Calculated properties

When Pd<sub>3</sub>CaP<sub>2</sub> in C2/m, monoclinic is calculated with r2SCAN meta-GGA, the color coordinate L* is 74, the a* coordinate in CIELAB color space is 7, the yellowness (b*) is 12 and the CIELAB chroma C* is 14.
We ran r2SCAN meta-GGA on ZrHf<sub>2</sub>Na<sub>2</sub>S<sub>6</sub> in C2/m, monoclinic and found that its color coordinate L* is 46, its a* coordinate in CIELAB color space is 1, its yellowness (b*) is -23 and its CIELAB chroma C* is 23.